First-principles data

Within r2SCAN meta-GGA, a (211) slab of Ir2La [Fd-3m] is found to have a surface energy γ of 1.80 J m-2.
Within r2SCAN meta-GGA, Bi3Ba4O10 [I4/mmm] (remark: has imaginary modes; may be too low, without LO-TO splitting) is found to have a phonon cutoff frequency of 535 cm-1.
orthorhombic MnDyO3 (calculated at 300 K) was studied in r2SCAN+U, where its heat-carrier mean free path (median) equals 34 nm, its median phonon group velocity (heat-carrying modes) equals 2.9 km s⁻¹ and its τ_median of heat-conducting phonons equals 12 ps.
Within r2SCAN meta-GGA, GaMg7 [P-6m2] is found to have a G-modulus of 23 GPa and an elastic modulus (E) of 58 GPa.
Within r2SCAN meta-GGA, LaNi2P2 [I4/mmm] is found to have a phonon energy at which the cumulative resistivity at 77 K reaches 50% of its total of 12 meV.
Within r2SCAN meta-GGA, Bi2SrB4O10 [P-1] is found to have a density of states effective mass for electrons of 5.2 mₑ, a Nc at 300 K of 2.9e+20 per cm³, a splitting between the lowest and second-lowest conduction bands of 0.08 eV, an effective mass of holes of 3.7 mₑ, a hole DOS effective mass of 7.0 mₑ and a valence-band effective DOS at 300 K of 4.7e+20 per cm³.
Within DFT (PBEsol), La8As4Sb3P [I4/mmm] (uniaxial strain ε = +1.5% along [001]) is found to have an E_strain of 2.909 meV atom⁻¹ and a uniaxial stress (+ tensile, − compressive) of 2.089 GPa.
Sc2CSb [P63/mmc] was studied in r2SCAN meta-GGA, where its mass per unit volume equals 5.158 g/cc, its average nearest-neighbour interatomic distance equals 2.500 Å, its a equals 3.420 Å, its c-axis length equals 14.22 Å and its average distance from the Sc site to its 3 nearest neighbors equals 2.308 Å.
Ga2AlAg3Se6 [C2] was studied in r2SCAN meta-GGA, where its mean nearest-neighbour (NN) distance of aluminum for a coordination number of 4 equals 2.415 Å and its mean nearest-neighbour (NN) distance of gallium for a coordination number of 4 equals 2.437 Å.
AlYSr2S5 [Cmc21] (calculated at 300 K) was studied in r2SCAN meta-GGA, where its upper cut-off frequency enclosing 50% of the integrated spectral thermal conductivity κ(ω) for 100 nm grains equals 69 cm-1 and its upper cut-off frequency enclosing 90% of the integrated spectral thermal conductivity κ(ω) for 100 nm grains equals 208 cm-1.
Within r2SCAN meta-GGA, the 119Sn Mössbauer spectrum of Sn2Ga3Co5 [Cmcm] is found to have an average Mössbauer isomer shift (IS) referenced to CaSnO3 or SnO2 of 1.55 mm/s.
Electrons in Ba2GeS4 [Pnma] was studied in r2SCAN+SOC, where its Seebeck coefficient at 900 K and a carrier concentration of 1e+18 cm⁻³ equals -650 μV/K, its Seebeck coefficient at 900 K and a carrier concentration of 1e+19 cm⁻³ equals -452 μV/K, its Seebeck coefficient at 900 K and a carrier concentration of 1e+20 cm⁻³ equals -259 μV/K and its Seebeck coefficient at 900 K and a carrier concentration of 1e+21 cm⁻³ equals -97 μV/K.
Within r2SCAN meta-GGA, CrPSe [P213] is found to have a net spin moment of 1.00 μB per atom.
Within r2SCAN with HSE06 band edges, Cl on the O site in beta-TiAl2O5 (8f (0, 0.04, 0.62), growth conditions giving the lowest defect formation energy) is found to have a formation energy with the Fermi level at midgap of 1.35 eV.
Sb on the Sn site in pirquitasite (SnZnAg2S4) [I-4] was studied in r2SCAN with HSE06 band edges, where its E_ZPL (hole capture, initial charge 0) equals 1.02 eV, its reorganization energy for hole capture by the q = 0 defect equals 0.35 eV, its mean phonon energy ħω for hole capture at q = 0 equals 30 meV, its lower limit of the Huang-Rhys parameter for hole capture at q = 0 equals 11.7, its classical hole capture barrier from the configuration coordinate diagram (initial charge 0) equals 0.31 eV and its emission peak energy for radiative hole capture in charge state 0 equals 0.67 eV.
Measurements on Fe2NiO4 (Fd-3m) find a bulk modulus of 187.7 GPa (polycrystal, 298 K, adiabatic). B-site ordered inverse spinel Fe2NiO4 [P4122] was studied in r2SCAN+U, where its compression modulus equals 198 GPa.
Within v2-sregTM, a neutral vacancy on the Zr sublattice (site 4 of 4) in TiZr4HfN6 [Pm] (supercell size: 24 atoms) is found to have a density of states within about 0.4 eV of the Fermi energy of 0.307 states/eV per atom.
Within r2SCAN meta-GGA, MgTlKF4 [I4mm] is found to have a ΔE_hull of 33 meV atom⁻¹, a cohesion energy of 4.23 eV atom⁻¹, a mass per unit volume of 5.25 g/cc and an energy of formation including the spin-orbit interaction of -3.033 eV atom⁻¹.
Within the RPA on the volume (on r2SCAN's orbitals), AlCuY [P-62m] is found to have a RPA atomic volume of 18.84 Å³ per atom.
Within r2SCAN meta-GGA, Al9AgSc2 [P4/mmm] is found to have a reflectance at a wavelength of 450 nm of 68 %, a reflectance at a wavelength of 550 nm of 69 %, a reflectance at a wavelength of 633 nm of 69 % and a reflectance at a wavelength of 650 nm of 68 %.
Within r2SCAN+U, Co2MnV3P6O24 [P1] is found to have a conduction-band effective mass of 16.00 mₑ.
Within r2SCAN meta-GGA, Zn8Ag5 [I-43m] is found to have a small-sphere absorption in water over the 400–700 nm range of 9.0 μm²/μm³ and a small-sphere absorption in water over the 700–1350 nm range of 2.3 μm²/μm³.
A (10-116) slab of ordered CdSe0.25S0.75 [R3m] (Cd4SeS3 termination above Cd4SeS3) was studied in r2SCAN+rVV10, where its surface energy γ̄ (mean of top and bottom surfaces) equals 0.55 J m-2 and its isotropic part of the mean tensile surface stress equals 0.2 N/m.
Within r2SCAN meta-GGA, Zn2Rh3Ni [Cmmm] is found to have an ωp of 4.97 eV, a √⟨v_F²⟩ of 5.06 ×10⁵ m/s, a ρλ of 11.3 ×10⁻¹⁶ Ω m², a lowest Drude plasma frequency of 4.58 eV, a max. plasma freq. of 5.28 eV and a ρλ product along the best axis of 10.2 ×10⁻¹⁶ Ω m².